DFT results

Crystal; Space group; Case; Method; Result
CoN; F-43m; at 12 GPa; r2SCAN; "density of states within about 0.2 eV of the Fermi level 0.686 states/eV per atom; mean Fermi velocity 5.134 10⁵ m/s"
orthorhombic Cd₂LaNi; Cmcm, orthorhombic; -; r2SCAN-L; density of states within about 0.2 eV of the Fermi level 0.493 states/eV per atom